Simulation summary

When Mg3Au5 (P4/mmm) is calculated with r²SCAN, the optical absorption per unit volume of a small spherical particle in water between 400 and 700 nm is 22 μm²/μm³ and the optical absorption per unit volume of a small spherical particle in water between 700 and 1350 nm is 2.2 μm²/μm³. We ran PET-OMat-S (machine-learned potential) on CoGe3Ni4Y2 (#115) and found that its E_form is -0.58 eV atom⁻¹. We ran r²SCAN on As3Ga5PSb (#160) (+1.5% uniaxial strain along [11-20]) (remark: without LO-TO splitting) and found that its highest phonon wavenumber at q = 0 (without LO–TO splitting) is 356 1/cm. When Ni7Pt4Ta (#2) is calculated with r²SCAN, the bare plasma frequency ωpl is 3.81 eV, the root-mean-square Fermi velocity is 2.92 ×10⁵ m/s, the resistivity–mean free path product (ρλ) is 11.9 ×10⁻¹⁶ Ω m², the lowest plasma frequency ωp is 3.35 eV, the ħω_p (max) is 4.16 eV and the resistivity × MFP along the best axis is 10.2 ×10⁻¹⁶ Ω m².